DFT results

At the DFT-r2SCAN level, calcium chloride (CaCl2) [#225] shows a relative energy of the rutile form of -44 meV per atom.